Computed values

Ni14RuCu in Amm2 by r2SCAN meta-GGA => site moments (Ru) 1.20 μB, site moments (Cu) 0.06 μB
Gd2Zr2O7 (gadolinium zirconate) in C2/m, at T = 600 K by r2SCAN meta-GGA => frequency below which heat is carried in 100 nm grains (50%) 56 cm-1, frequency below which heat is carried in 100 nm grains (90%) 367 cm-1
Ta3InB in Pm-3m by DFT-LDA => lowest optical phonon at the zone centre (negative if imaginary) 96.75 cm⁻¹
FeScF6 in R-3 by GW (G0W0 from r2SCAN) => computed least direct gap 6.61 eV, computed band gap with spin-orbit coupling 6.56 eV, quasiparticle weight at valence top 0.76, quasiparticle weight at conduction bottom 0.69